Computed values

formula	symmetry	method	result
Ga2Ni2Ba	C2/m, #12	MACE-MPA-0 (machine-learned potential)	unit-cell volume (10 atoms) 215.2 Å³
ZnMgO2	Pm, #6	MACE-MPA-0 (machine-learned potential)	unit-cell volume 195.9 Å³; number of formula units Z 4
In4AlGaN4Sb2	P1	PBEsol	unit-cell volume 217.5 Å³; number of formula units Z 1
In3Al2AsSb4	Cm	PET-MAD-S 1.6 (machine-learned potential)	unit-cell volume 623.0 Å³; number of formula units Z 2; volume per atom 31.15 Å³
Li2NbBiO6	R-3	SevenNet-0 (machine-learned potential)	unit-cell volume (hexagonal axes) 352.6 Å³; number of atoms in the cell 30
Pb5C3Ge2	P3m1, #156	PET-MAD-S 1.6 (machine-learned potential)	unit-cell volume (Z = 1) 238.7 Å³
Li2SnTeO6	Pnn2	r2SCAN+rVV10	unit-cell volume (20 atoms) 216.0 Å³
silver gallium selenide	P-4m2, #115	HSE06	unit-cell volume (4 atoms) 100.3 Å³
GeSc2Te4	I-4, #82	PET-MAD-S 1.6 (machine-learned potential)	unit-cell volume 525.9 Å³; number of formula units Z 2
BiCs3Sb6	R3c, #161	r2SCAN+rVV10	unit-cell volume (hexagonal axes, 60 atoms) 2766 Å³
Sn4Pt3PdBa2	P-4m2, #115	r2SCAN	unit-cell volume 242.9 Å³; number of formula units Z 1; volume per atom 24.29 Å³
lutetium oxysulfide	P-3m1, #164	r2SCAN	unit-cell volume 76.80 Å³; number of atoms in the cell 5
Hf2GeN4	Cmmm	r2SCAN	unit-cell volume 170.7 Å³; number of atoms in the cell 14; volume per atom 12.19 Å³
α-indium(III) telluride	-	vdW-DF-C09	unit-cell volume 6300 Å³; number of atoms in the cell 180
gamma'-molybdenum monocarbide	-	MACE-MPA-0 (machine-learned potential)	unit-cell volume 82.40 Å³; number of formula units Z 4
ReAg6F12	R-3, #148	r2SCAN	unit-cell volume (hexagonal axes) 878.9 Å³; number of atoms in the cell 57